Simulation summary

r²SCAN predicts that Ba3CaSe4 (space group P4/mmm, #123) (ε = -4.5% along [110], all other strain components zero) has a minimum optical phonon frequency ω_min at the Γ point (imaginary modes negative) of 37.55 cm⁻¹, an average high-frequency dielectric constant of 4.960 and a direction-averaged n(0) of 2.227.

PET-MAD-S 1.6 (machine-learned potential) gives KLaSrF6 (space group P3) (remark: doubtful) a minimum optical phonon frequency ω_min at the Γ point (imaginary modes negative) of 43.19 cm⁻¹.

rVV10 gives MgFePt2 (space group P4/mmm, #123) (biaxially strained by +1% in the (001) plane) a minimum optical phonon frequency ω_min at the Γ point (imaginary modes negative) of 76.37 cm⁻¹.

r²SCAN gives Na2InNbO4 (space group I-42m, #121) a minimum optical phonon frequency ω_min at the Γ point (imaginary modes negative) of -129.3 cm⁻¹, an average high-frequency dielectric constant of 4.034, a direction-averaged n(0) of 2.009 and an extraordinary minus ordinary refractive index of -0.057.

r²SCAN gives ZrSbSe (space group Immm, #71) a minimum optical phonon frequency ω_min at the Γ point (imaginary modes negative) of 76.08 cm⁻¹.

r²SCAN gives AlB3N3Sb (space group R3m, #160) (in the AlB3N3As lattice) a minimum optical phonon frequency ω_min at the Γ point (imaginary modes negative) of 59.83 cm⁻¹.

r²SCAN predicts that MgHg2ZnTe4 (space group P3m1, #156) (+1.12% [11-20]/[0001] shear strain) has a minimum optical phonon frequency ω_min at the Γ point (imaginary modes negative) of 17.82 cm⁻¹.

GGA-PBEsol predicts that CaScCu2Pb2 (space group P-3m1, #164) (biaxially strained by +0.5% in the (0001) plane) has a minimum optical phonon frequency ω_min at the Γ point (imaginary modes negative) of 60.56 cm⁻¹.

PBEsol+SOC predicts that CsZn4P2As (space group P4/mmm) (remark: doubtful: differences from other cells or methods may come from unequal k-meshes, smearings or other settings) has a minimum optical phonon frequency ω_min at the Γ point (imaginary modes negative) of 15.49 cm⁻¹.

HSE12 predicts that CoPt2Ni (space group P2/m, #10) has a minimum optical phonon frequency ω_min at the Γ point (imaginary modes negative) of 101.5 cm⁻¹.

GGA-PBEsol gives In2Al2PSb3 (space group R3m, #160) (biaxially strained by -1% in the (0001) plane) a minimum optical phonon frequency ω_min at the Γ point (imaginary modes negative) of 27.12 cm⁻¹.

GGA-PBEsol gives IrPt5Ni3 (space group P31m, #157) a minimum optical phonon frequency ω_min at the Γ point (imaginary modes negative) of 68.70 cm⁻¹.

GGA-PBEsol gives Zn2SeTe (space group P3m1) a minimum optical phonon frequency ω_min at the Γ point (imaginary modes negative) of 41.39 cm⁻¹, an average lattice thermal conductivity at 300 K of 10.19 W/(m K), a κ_lat ⊥ c at 300 K of 10.44 W/(m K), a phonon thermal conductivity along the c-axis at 300 K of 9.690 W/(m K) and an average lattice thermal conductivity of the isotopically pure crystal at 300 K of 10.63 W/(m K).

SevenNet-0 (machine-learned potential) predicts that YMnCuSb2 (space group I-4m2, #119) (remark: not the ground state) has a minimum optical phonon frequency ω_min at the Γ point (imaginary modes negative) of 49.06 cm⁻¹.

HSE predicts that CaCu2As2 (space group P-3m1, #164) (in the CaMn2As2 lattice) has a minimum optical phonon frequency ω_min at the Γ point (imaginary modes negative) of 13.88 cm⁻¹.

r²SCAN predicts that LiAgB2O4 (space group I-4) has a minimum optical phonon frequency ω_min at the Γ point (imaginary modes negative) of 127.5 cm⁻¹.